First-principles data

Task: estimate the SevenNet-l3i5+D3(BJ) (machine-learned potential) result for TiC3O8 [C2].
Answer: unit-cell volume 218.5 Å³, number of atoms in the cell 24 and volume per atom 9.106 Å³

Task: estimate the r²SCAN result for orthorhombic ZrTaOs2Si2 [Pmn2_1].
Answer: unit-cell volume (12 atoms) 185.2 Å³

Task: estimate the r²SCAN result for orthorhombic Na3PtAu2 [Cmcm].
Answer: unit-cell volume 490.3 Å³ and number of atoms in the cell 24

Task: estimate the PET-OMat-S (machine-learned potential) result for rhombohedral SnGe4S2Se3 [R3m].
Answer: unit-cell volume (hexagonal axes) 711.3 Å³ and number of atoms in the cell 30

Task: estimate the AM05 result for orthorhombic InGaSe2 [Pmn2_1].
Answer: unit-cell volume (8 atoms) 196.8 Å³

Q: What does GGA-PBEsol give for trigonal Ba3ZrAl2O9 [P-3m1]?
A: The unit-cell volume is 190.4 Å³ and the number of atoms in the cell is 15.

Task: estimate the GGA-PBEsol result for orthorhombic Cu2GaAlO4 [Pmma].
Answer: unit-cell volume (16 atoms) 166.6 Å³

Task: estimate the r²SCAN result for tetragonal Sc2Ir [I4/mcm].
Answer: unit-cell volume 241.2 Å³, number of formula units Z 4 and volume per atom 20.10 Å³

Q: What does HISS give for Ra2ZnTeO6 [Fm-3m]?
A: The unit-cell volume is 555.9 Å³ and the number of atoms in the cell is 40.

Task: estimate the GGA-PBEsol result for Ti3MoAl8 [Imm2].
Answer: unit-cell volume 368.6 Å³ and number of formula units Z 2

Q: What does LDA give for tetragonal YPO4?
A: The unit-cell volume (24 atoms) is 276.1 Å³.

Task: estimate the GGA-PBEsol result for orthorhombic Au2Cu3NiBi2 [Amm2].
Answer: unit-cell volume (16 atoms) 272.8 Å³